Calculated properties

[r2SCAN] RhAl7 (space group Fm-3m, No. 225): energy above the hull (EAH) = 104 meV per atom, energy of cohesion = 4.07 eV per atom, N(EF) = 0.38 per eV per atom, unenhanced Sommerfeld coefficient γ = 7.12 mJ/(mol K²), density ρ = 4.02 g cm⁻³
[r2SCAN] Sr2Ag3Zn (space group Fmmm, No. 69): energy above the hull (EAH) = 14 meV per atom, energy of cohesion = 2.55 eV per atom, N(EF) = 0.50 per eV per atom, unenhanced Sommerfeld coefficient γ = 7.08 mJ/(mol K²), density ρ = 5.92 g cm⁻³
[r2SCAN] HfNb2Ge2 (space group P4/mbm, No. 127): energy above the hull (EAH) = 47 meV per atom, energy of cohesion = 6.01 eV per atom, N(EF) = 0.23 per eV per atom, unenhanced Sommerfeld coefficient γ = 2.75 mJ/(mol K²), density ρ = 9.81 g cm⁻³, DFT+SOC formation energy = -0.619 eV per atom
[r2SCAN] ordered Mn3Ge0.5Si0.5 (space group Amm2, No. 38): energy above the hull (EAH) = 62 meV per atom, energy of cohesion = 3.65 eV per atom, N(EF) = 0.50 per eV per atom, unenhanced Sommerfeld coefficient γ = 4.72 mJ/(mol K²), density ρ = 6.81 g cm⁻³
[r2SCAN] Ti6BP2 (space group P-62m, No. 189): energy above the hull (EAH) = 0.0 meV per atom, energy of cohesion = 5.58 eV per atom, N(EF) = 0.29 per eV per atom, unenhanced Sommerfeld coefficient γ = 6.12 mJ/(mol K²), density ρ = 4.76 g cm⁻³
[r2SCAN+rVV10] SnTaS4 (space group C2/m, No. 12): energy above the hull (EAH) = 57 meV per atom, energy of cohesion = 4.83 eV per atom, N(EF) = 0.44 per eV per atom, unenhanced Sommerfeld coefficient γ = 6.18 mJ/(mol K²), density ρ = 5.38 g cm⁻³, DFT+SOC formation energy = -0.803 eV per atom
[r2SCAN] La3ZrAl8 (space group R3m, No. 160): energy above the hull (EAH) = 67 meV per atom, energy of cohesion = 4.34 eV per atom, N(EF) = 0.51 per eV per atom, unenhanced Sommerfeld coefficient γ = 14.4 mJ/(mol K²), density ρ = 4.72 g cm⁻³
[r2SCAN] Y4PtZn3 (space group P4/mmm): energy above the hull (EAH) = 18 meV per atom, energy of cohesion = 3.94 eV per atom, N(EF) = 0.70 per eV per atom, unenhanced Sommerfeld coefficient γ = 13.28 mJ/(mol K²), density ρ = 6.98 g cm⁻³, DFT+SOC formation energy = -0.614 eV per atom
[r2SCAN] cubic TbH3: energy above the hull (EAH) = 75 meV per atom, N(EF) = 0.06 per eV per atom, unenhanced Sommerfeld coefficient γ = 0.56 mJ/(mol K²), density ρ = 7.75 g cm⁻³ [lab value: TbH3 (hexagonal, P-3c1): density 6.81 g/cm³]
[r2SCAN] La4Ir3 (space group C2/m): energy above the hull (EAH) = 19 meV per atom, energy of cohesion = 6.04 eV per atom, N(EF) = 0.62 per eV per atom, unenhanced Sommerfeld coefficient γ = 10.29 mJ/(mol K²), density ρ = 9.36 g cm⁻³, DFT+SOC formation energy = -0.703 eV per atom
[r2SCAN] Mg5RhCu (space group Cmcm, No. 63): energy above the hull (EAH) = 128 meV per atom, energy of cohesion = 2.68 eV per atom, N(EF) = 0.34 per eV per atom, unenhanced Sommerfeld coefficient γ = 5.60 mJ/(mol K²), density ρ = 3.67 g cm⁻³
[r2SCAN] Y2AuGe3 (space group Fmmm, No. 69): energy above the hull (EAH) = 67 meV per atom, energy of cohesion = 4.62 eV per atom, N(EF) = 0.30 per eV per atom, unenhanced Sommerfeld coefficient γ = 4.32 mJ/(mol K²), density ρ = 7.77 g cm⁻³, DFT+SOC formation energy = -0.750 eV per atom
[r2SCAN] Hf2CrAl (space group P4/mmm): energy above the hull (EAH) = 121 meV per atom, energy of cohesion = 5.09 eV per atom, N(EF) = 0.61 per eV per atom, unenhanced Sommerfeld coefficient γ = 5.72 mJ/(mol K²), density ρ = 10.25 g cm⁻³, DFT+SOC formation energy = -0.144 eV per atom
[r2SCAN] Ba2InSn6 (space group P-3m1, No. 164): energy above the hull (EAH) = 46 meV per atom, energy of cohesion = 3.32 eV per atom, N(EF) = 0.41 per eV per atom, unenhanced Sommerfeld coefficient γ = 8.73 mJ/(mol K²), density ρ = 6.53 g cm⁻³, DFT+SOC formation energy = -0.431 eV per atom
[r2SCAN] Sr6ScRu2O12 (space group C2/m, No. 12): energy above the hull (EAH) = 0.0 meV per atom, energy of cohesion = 5.61 eV per atom, N(EF) = 0.25 per eV per atom, unenhanced Sommerfeld coefficient γ = 12.2 mJ/(mol K²), density ρ = 5.42 g cm⁻³
[r2SCAN] CaYNiS3 (space group Cmcm, No. 63): energy above the hull (EAH) = 83 meV per atom, energy of cohesion = 5.12 eV per atom, N(EF) = 0.33 per eV per atom, unenhanced Sommerfeld coefficient γ = 4.68 mJ/(mol K²), density ρ = 3.85 g cm⁻³
[r2SCAN] TaCuGe2 (space group P4/nmm, No. 129): energy above the hull (EAH) = 25 meV per atom, energy of cohesion = 5.06 eV per atom, N(EF) = 0.24 per eV per atom, unenhanced Sommerfeld coefficient γ = 2.24 mJ/(mol K²), density ρ = 10.74 g cm⁻³, DFT+SOC formation energy = -0.154 eV per atom
[r2SCAN] Cu4Au3Ga2 (space group C2/m, No. 12): energy above the hull (EAH) = 39 meV per atom, energy of cohesion = 3.58 eV per atom, N(EF) = 0.26 per eV per atom, unenhanced Sommerfeld coefficient γ = 5.58 mJ/(mol K²), density ρ = 12.56 g cm⁻³, DFT+SOC formation energy = -0.088 eV per atom
[r2SCAN+rVV10] La6Sb3AsSe2 (space group C2/m, No. 12): energy above the hull (EAH) = 16 meV per atom, energy of cohesion = 5.35 eV per atom, N(EF) = 0.35 per eV per atom, unenhanced Sommerfeld coefficient γ = 10.0 mJ/(mol K²), density ρ = 6.27 g cm⁻³, DFT+SOC formation energy = -1.839 eV per atom
[r2SCAN] Sr2Ni5B4 (space group C2/m, No. 12): energy above the hull (EAH) = 84 meV per atom, energy of cohesion = 4.98 eV per atom, N(EF) = 0.38 per eV per atom, unenhanced Sommerfeld coefficient γ = 10.0 mJ/(mol K²), density ρ = 6.09 g cm⁻³
[r2SCAN] Lu5Ir4Ge10 (space group P4/mbm, No. 127): energy above the hull (EAH) = 0.0 meV per atom, energy of cohesion = 5.45 eV per atom, N(EF) = 0.33 per eV per atom, unenhanced Sommerfeld coefficient γ = 14.8 mJ/(mol K²), density ρ = 11.2 g cm⁻³, DFT+SOC formation energy = -0.761 eV per atom
[r2SCAN+rVV10] Ac2Ni2Br (space group R-3m, No. 166): energy above the hull (EAH) = 0.0 meV per atom, energy of cohesion = 4.65 eV per atom, N(EF) = 0.76 per eV per atom, unenhanced Sommerfeld coefficient γ = 8.90 mJ/(mol K²), density ρ = 8.19 g cm⁻³, DFT+SOC formation energy = -0.851 eV per atom
[r2SCAN+rVV10] Ca2FeCoB2 (space group P-4m2): energy above the hull (EAH) = 67 meV per atom, energy of cohesion = 4.69 eV per atom, N(EF) = 0.56 per eV per atom, unenhanced Sommerfeld coefficient γ = 7.98 mJ/(mol K²), density ρ = 3.44 g cm⁻³
[r2SCAN] Hf4VBi2 (space group I4/mcm): energy above the hull (EAH) = 0.0 meV per atom, energy of cohesion = 5.22 eV per atom, N(EF) = 0.73 per eV per atom, unenhanced Sommerfeld coefficient γ = 12.11 mJ/(mol K²), density ρ = 11.8 g cm⁻³, DFT+SOC formation energy = -0.251 eV per atom